First-principles data

B1 hafnium monocarbide; revPBE; conventional cell volume: 101.9 Å³; number of formula units Z: 4
MgSi7C7 in P3m1; HSE; unit cell volume (Z = 1): 158.8 Å³; volume per atom: 10.59 Å³
ZnGa₂SnAs₄ in #121; HSE; conventional cell volume (Z = 2): 387.0 Å³
InGaO3 in P61; HSE; cell volume V (Z = 6): 480.4 Å³; volume per atom: 16.01 Å³
LiAu(OH)₂ in #49; optB86b-vdW; volume of the unit cell (12 atoms): 133.1 Å³; volume per atom: 11.09 Å³
VWO₂ in #166; SevenNet-l3i5 (machine-learned potential); unit cell volume (hexagonal axes, Z = 3): 125.5 Å³
SnAs2S2Te2 in I-4m2; PET-MAD-S 1.6 (machine-learned potential); volume of the conventional unit cell (Z = 2): 354.7 Å³
InAl4N2P3 in R3m; r2SCAN+rVV10; cell volume (hexagonal axes): 514.4 Å³; number of atoms in the cell: 30; volume per atom: 17.15 Å³
V₂Co in #140; MACE-MPA-0 (machine-learned potential); cell volume V: 149.6 Å³; number of formula units Z: 4
lithium orthothiosilicate (Li₄SiS₄) in #121; r2SCANh; unit-cell volume (18 atoms): 351.7 Å³; volume per atom: 19.54 Å³
Na₂BaSnS₄ in #121; r2SCAN+rVV10; cell volume V: 417.8 Å³; number of formula units Z: 2
Li4AgCl5 in R-3m; PET-MAD-S 1.6 (machine-learned potential); cell volume V (hexagonal axes): 533.8 Å³; number of formula units Z: 3